Simulation summary

BaSrCuO3 (C2/m) by r²SCAN => Ba a-axis RMS displacement at 298 K 0.075 Å, u_rms(Ba) along b at 298 K 0.081 Å, u_rms,∥c(Ba, 298 K) 0.080 Å, Sr a-axis RMS displacement at 298 K 0.074 Å, u_rms(Sr) along b at 298 K 0.080 Å, u_rms,∥c(Sr, 298 K) 0.079 Å
Sn(SCN)F (Pnma) by r²SCAN+rVV10 => N a-axis RMS displacement at 298 K 0.181 Å, u_rms(N) along b at 298 K 0.223 Å, u_rms,∥c(N, 298 K) 0.203 Å, S a-axis RMS displacement at 298 K 0.161 Å, u_rms(S) along b at 298 K 0.189 Å, u_rms,∥c(S, 298 K) 0.160 Å
Co3V2O8 (Cmc21) by r²SCAN+U => O a-axis RMS displacement at 298 K 0.082 Å, u_rms(O) along b at 298 K 0.083 Å, u_rms,∥c(O, 298 K) 0.082 Å
SrMnOSe (P21/m) by r²SCAN => O a-axis RMS displacement at 298 K 0.116 Å, u_rms(O) along b at 298 K 0.111 Å, u_rms,∥c(O, 298 K) 0.113 Å, Se a-axis RMS displacement at 298 K 0.115 Å, u_rms(Se) along b at 298 K 0.106 Å, u_rms,∥c(Se, 298 K) 0.111 Å
YAlGeO5 (Pbam) by r²SCAN => Y a-axis RMS displacement at 298 K 0.059 Å, u_rms(Y) along b at 298 K 0.055 Å, u_rms,∥c(Y, 298 K) 0.060 Å, Al a-axis RMS displacement at 298 K 0.061 Å, u_rms(Al) along b at 298 K 0.058 Å, u_rms,∥c(Al, 298 K) 0.053 Å
KNd2NbO6 (C2/m) by r²SCAN => Nb a-axis RMS displacement at 298 K 0.064 Å, u_rms(Nb) along b at 298 K 0.064 Å, u_rms,∥c(Nb, 298 K) 0.061 Å, O a-axis RMS displacement at 298 K 0.084 Å, u_rms(O) along b at 298 K 0.085 Å, u_rms,∥c(O, 298 K) 0.090 Å
BaCaMgSb2 (Cmc21) by r²SCAN+rVV10 => Mg a-axis RMS displacement at 298 K 0.101 Å, u_rms(Mg) along b at 298 K 0.108 Å, u_rms,∥c(Mg, 298 K) 0.125 Å, Sb a-axis RMS displacement at 298 K 0.091 Å, u_rms(Sb) along b at 298 K 0.100 Å, u_rms,∥c(Sb, 298 K) 0.111 Å
NdSe2 (P21/c) by r²SCAN+rVV10 => Nd a-axis RMS displacement at 298 K 0.092 Å, u_rms(Nd) along b at 298 K 0.084 Å, u_rms,∥c(Nd, 298 K) 0.089 Å, Se a-axis RMS displacement at 298 K 0.089 Å, u_rms(Se) along b at 298 K 0.095 Å, u_rms,∥c(Se, 298 K) 0.094 Å
BaLa2F8 (C2/m) by r²SCAN => F a-axis RMS displacement at 298 K 0.151 Å, u_rms(F) along b at 298 K 0.133 Å, u_rms,∥c(F, 298 K) 0.136 Å
CsAgBr2 (Cmcm) by r²SCAN+rVV10 => Br a-axis RMS displacement at 298 K 0.170 Å, u_rms(Br) along b at 298 K 0.167 Å, u_rms,∥c(Br, 298 K) 0.157 Å
Na3Fe2S4 (Pnma) by r²SCAN => S a-axis RMS displacement at 298 K 0.120 Å, u_rms(S) along b at 298 K 0.114 Å, u_rms,∥c(S, 298 K) 0.130 Å
Gd3Y13O24 (C2) by r²SCAN => O a-axis RMS displacement at 298 K 0.075 Å, u_rms(O) along b at 298 K 0.075 Å, u_rms,∥c(O, 298 K) 0.075 Å
LiBeBO3 (P-1) by r²SCAN => B a-axis RMS displacement at 298 K 0.066 Å, u_rms(B) along b at 298 K 0.065 Å, u_rms,∥c(B, 298 K) 0.081 Å, O a-axis RMS displacement at 298 K 0.072 Å, u_rms(O) along b at 298 K 0.071 Å, u_rms,∥c(O, 298 K) 0.102 Å
MgGaF5 (P212121) by r²SCAN => Mg a-axis RMS displacement at 298 K 0.087 Å, u_rms(Mg) along b at 298 K 0.083 Å, u_rms,∥c(Mg, 298 K) 0.087 Å, Ga a-axis RMS displacement at 298 K 0.078 Å, u_rms(Ga) along b at 298 K 0.075 Å, u_rms,∥c(Ga, 298 K) 0.081 Å
RePCl9 (P-1) by r²SCAN+rVV10 => Cl a-axis RMS displacement at 298 K 0.162 Å, u_rms(Cl) along b at 298 K 0.166 Å, u_rms,∥c(Cl, 298 K) 0.171 Å
Na2MgCl4 (Pbam) by r²SCAN => Na a-axis RMS displacement at 298 K 0.145 Å, u_rms(Na) along b at 298 K 0.197 Å, u_rms,∥c(Na, 298 K) 0.138 Å, Mg a-axis RMS displacement at 298 K 0.127 Å, u_rms(Mg) along b at 298 K 0.119 Å, u_rms,∥c(Mg, 298 K) 0.118 Å